Calculated properties

[HSE] α-rhodium sesquioxide: calculated band gap = 2.55 eV [experiment: optical gap = 1.22 eV (corundum, 298 K, indirect, reflectance)]
[r²SCAN] Ta2Fe3Ga in P63/mmc: largest atomic moment = 2.23 μB, magnetisation = 0.00 T, size of the spin polarisation at Fermi level = 0.00 %, lead of parallel spins over the best other order = -21 meV per magnetic atom
[r²SCAN] HfTiN in Pmn21: volume = 13.8 Å³ per atom
[r2SCAN+rVV10] CsKGeSe2S in C2/m: energy above hull = 2 meV/atom, cohesive energy = 3.45 eV/atom, density = 3.71 g/cm³
[r²SCAN] Fr(NH3)NH2 in Pnma: electron mass (along b) = 0.35 m_e, electron mass (along a) = 0.37 m_e, electron mass (along c) = 0.40 m_e
[r2SCAN with spin–orbit coupling] thallic phosphate in Cmcm: r2SCAN gap with the coupling = 1.45 eV
[r²SCAN] TiV in P21/m: net moment = 0.00 μB per atom
[r²SCAN] NbV2Al in P4/mmm: colour CIELAB (L*) = 79, colour CIELAB (a*) = 0.00, colour CIELAB (b*) = 2, colour CIELAB (C*) = 2
[r2SCAN+U] Ba2GaWO6 in R-3m: electrons per atom (filled shells, Ba 5p) = 5.9, band centre from the valence band top (filled shells, Ba 5p) = -12.80 eV, electrons per atom (filled shells, Ga 4s) = 0.5, band centre from the valence band top (filled shells, Ga 4s) = -8.31 eV, electrons per atom (filled shells, Ga 4p) = 0.7, band centre from the valence band top (filled shells, Ga 4p) = -5.99 eV
[r2SCAN+rVV10] Zr3GeO8(101) (I-42m)/NiSi3P4(101) (I-42m) interface, coincidence cell 3: work of separation = 2.04 J/m², shortest distance across = 1.62 Å, interface dipole = -1.89 eV
[r²SCAN] BaSr2Mg3 in P4/mmm: colour CIELAB (L*) = 80, colour CIELAB (a*) = -4, colour CIELAB (b*) = -1, colour CIELAB (C*) = 4
[r2SCAN+rVV10] Tm2Te5O13 in P-1: hole mass (at 9° from [101]) = 1.2 m_e, hole mass (at 9° from the normal to the ac plane) = 3.8 m_e, hole mass (at 23° from [10−1]) = 5.6 m_e
[r2SCAN with HSE06 band edges] defect chalcopyrite ZnGa2S4 in I-4, S on Zn's site (remark: further charges may be stable): emission width at 300 K (hole capture at charge -1) = 0.55 eV
[r2SCAN+rVV10] bismuth diselenide in C2/m, 600 K: lattice thermal conductivity within one 100 nm grain (a) = 0.49 W/(m K), lattice thermal conductivity within one 100 nm grain (b) = 1.3 W/(m K), lattice thermal conductivity within one 100 nm grain (c) = 0.52 W/(m K)
[GGA-PBEsol] Na2SrSnCl6 in R3: volume = 27.8 Å³ per atom
[GGA-PBEsol] BeCd3S2Se2 in R3m, +0.5% biaxial strain in the (10-10) plane (remark: doubtful): mean electronic relative permittivity = 6.790, long-wavelength refractive index (mean over directions) = 2.606